{"formula": "BiInK₂I₄Br₂", "sg": "P1", "xc": "HSE06 hybrid DFT", "mean interatomic distance between iodine and its 4 nearest neighbouring atoms [Å]": 3.432}